{"formula": "RbC₂H", "sg": "P4/nmm, No. 129", "xc": "HSE06", "computed least direct gap [eV]": 6.24}
{"formula": "layered LiRhO2", "sg": "R-3m", "xc": "HSE06", "computed least direct gap [eV]": 3.40}